compound & space group & method & remark & result \\
\hline
YAgS2 & P3m1 & DFT (r2SCAN) & - & CBM effective mass 0.93 m0 \\
Gd$_{3}$Si$_{5}$ deposited on AlGaSb$_{2}$(001) & - & r2SCAN with HSE06 band edges & this method failed a lab check: a barrier's change between two contacts on one III–V crystal; this method failed a lab check: a barrier's change between two nitrides or other such compounds on Si or Ge; 4f levels left out & n-type SBH 0.33 eV; p-type SBH 0.52 eV \\